DFT results

Q: What does r2SCAN+rVV10 give for the (001) surface plane of AgTe$_{2}$Se [I4mm] (outermost layer TeSe, subsurface AgTe)?
A: The work function Φ is 4.84 eV.

Task: estimate the r2SCAN+U result for PuYRbBr6 [P-31c, no. 163].
Answer: size of the spin moment per plutonium atom with spin-orbit interaction included 5.38 Bohr magnetons and net spin moment μ$_{S}$ from a spin-orbit calculation 5.86 μB per formula unit

Q: What does DFT-r2SCAN give for Ba$_{2}$PdAu$_{7}$ [P$\bar{4}$m2]?
A: The imaginary part of the dielectric constant due to interband transitions at 3 eV is 9.2 and the imaginary part of the dielectric constant due to interband transitions at 5 eV is 6.0.

Task: estimate the r2SCAN+rVV10 shifted to the HSE06 gap result for BiNiIn$_{2}$S$_{6}$ [P2$_{1}$/m].
Answer: static refractive index n(0) 3.08, ε$_{∞}$ 9.48, refractive index at a wavelength of 589 nm 3.14, long-wavelength refractive-index anisotropy 0.640, birefringence at a wavelength of 589 nm 0.600 and direct absorption edge (α = 1 μm⁻¹) 1.17 eV

Task: estimate the DFT-r2SCAN result for Na$_{2}$CoS$_{2}$ [Ibam].
Answer: electronic density of states near the Fermi level (within about 0.4 eV) 0.138 states/eV per atom, spin polarisation in the vicinity of the Fermi level -87.95 % and maximum site-projected spin moment 2.393 Bohr magnetons

Task: estimate the DFT-r2SCAN result for Ag$_{5}$ZnGa$_{8}$ [I$\bar{4}$].
Answer: Ga 4p orbital occupancy per atom 2.2 and centroid of the occupied Ga 4p PDOS (E$_{F}$ = 0) -3.75 eV

Task: estimate the DFT-r2SCAN result for ZrIrIn [P-62m].
Answer: real relative permittivity (n² − k²) at 633 nm 20 and ε″(633 nm) 22

Task: estimate the DFT-r2SCAN result for ScCo$_{5}$Ga$_{7}$ [Imm2].
Answer: magnetization M 0.48 μB per atom

Q: What does DFT-r2SCAN give for Ir$_{16}$Si$_{15}$Sb [Cm]?
A: The bulk elastic modulus is 220 GPa.

Task: estimate the TM result for a sheet of CdMn$_{2}$Br$_{6}$ [C2/m] (1-layer slab).
Answer: magnetization M 1.11 μB per atom

Task: estimate the r2SCAN+rVV10 and r2SCAN result for 2H-SnS$_{2}$ [P$\bar{3}$m1].
Answer: electron polaron coupling constant α 0.886, binding energy of the electron polaron 33 meV, e⁻ polaron eff. mass 0.52 m₀, hole polaron coupling constant (Froehlich alpha) 1.70, h⁺ polaron binding energy 65 meV and hole-polaron mass m$_{pol}$ 1.8 m₀

Task: estimate the WC result for TiWAl$_{6}$ [C2/m] (+0.5% uniaxial strain parallel to [100]).
Answer: electronic density of states near the Fermi level (within about 0.2 eV) 0.237 states/eV per atom

Task: estimate the DFT-PBEsol result for MgBi$_{2}$O$_{6}$ [P$\bar{3}$1m] (remark: doubtful: the gap is so narrow that the bands may be inverted).
Answer: harmonic mean of the directional hole effective masses 3.460 m₀

Task: estimate the DFT-r2SCAN result for BaAuAl$_{6}$ [P4/mmm].
Answer: plasma energy 4.25 eV, root-mean-square Fermi velocity 7.82 ×10⁵ m/s, ρ$_{0}$ × λ 23.0 ×10⁻¹⁶ Ω m², lowest free-carrier plasma energy 3.29 eV, largest intraband plasma frequency 4.65 eV and product of resistivity and electron mean free path along the most favourable axis 20.0 ×10⁻¹⁶ Ω m²

Q: What does DFT-r2SCAN give for ZrIrGa [P$\bar{6}$2m]?
A: The Ir–Ga nearest-neighbor distance is 2.58 Å and the Zr–Ir nearest-neighbor distance is 2.80 Å.

Q: What does r2SCAN+rVV10 give for Y$_{2}$ZnSe$_{4}$ spinel?
A: The vib. free energy (50 K) is 25 meV per atom, the vib. free energy (100 K) is 20 meV per atom, the vib. free energy (200 K) is -2 meV per atom, the vib. free energy (298 K) is -36 meV per atom, the vib. free energy (600 K) is -183 meV per atom and the vib. free energy (1000 K) is -438 meV per atom.

Task: estimate the r2SCAN+SOC result for ScAlCO [R-3m] (remark: The undoped crystal's own electrons and holes change the coefficient by 10 μV/K or more up to 10¹⁸ per cm³ at 600 K and up to 10¹⁹ at 900 K, and the second set's often at heavier doping and lower temperature too. Those values hang on the gap, and on giving electrons and holes the same relaxation time. r2SCAN usually makes a gap too narrow. HSE06 gives these bands a gap of 1.18 eV).
Answer: intrinsic carrier concentration at 300 K 3.2e+14 per cm³, intrinsic carrier concentration at 600 K 3.5e+17 per cm³ and intrinsic carrier concentration at 900 K 4.6e+18 per cm³

Task: estimate the DFT-r2SCAN result for Mg5Zn4Ga [P4/mmm].
Answer: V$_{zz}$ at the Ga nucleus -1.17 ×10²¹ V/m², gallium electric field gradient (EFG) asymmetry parameter 0.00, magnitude of the Ga quadrupole coupling constant 4.84 MHz and highest zero-field quadrupole resonance frequency of the Ga nuclei 2.42 MHz

Task: estimate the DFT-HSE06 result for MoNiSn [P6$_{3}$/mmc] (lattice parameters set to NbNiSn values).
Answer: magnetization M 0.51 μB per atom

Q: What does PBEsol+SOC give for Ba$_{2}$CuAu [Pmc2$_{1}$]?
A: The phonon energy at which the cumulative resistivity at 77 K reaches 50% of its total is 7.3 meV.

Q: What does DFT-r2SCAN give for La$_{2}$Y$_{5}$ [C2/c]?
A: The calculated electronic band gap is 0.00 eV.

Q: What does r2SCAN+rVV10 give for C$_{10}$H$_{12}$La$_{2}$O$_{16}$ [P2$_{1}$/c]?
A: The C$_{44}$ is 21.5 GPa, the C$_{55}$ is 15.9 GPa, the C$_{66}$ is 21.9 GPa, the C$_{15}$ is 11.1 GPa, the C$_{25}$ is -0.5 GPa and the C$_{35}$ is 0.9 GPa.

Q: What does DFT-r2SCAN give for BaRuInGa$_{2}$ [P4/mmm]?
A: The DOS at E$_{F}$ is 0.55 per eV per atom.

Task: estimate the DFT-HSE06 result for YAuZn2Ge [I4mm].
Answer: calculated electronic band gap 0.00 eV